Calculated properties

At the r2SCAN level, orthorhombic Y$_{3}$GaO$_{6}$ (Cmc2$_{1}$) (P = 5 GPa) (remark: doubtful) shows a hole mass (harmonic mean over directions) of 1.872 m_e. According to r²SCAN+rVV10, cubic Sr$_{6}$Si$_{2}$ON (Fm$\bar{3}$m) has a plasma frequency of 2.31 eV, a rms Fermi velocity of 3.09 ×10⁵ m/s and a resistivity times mean free path of 33.0 ×10⁻¹⁶ Ω m².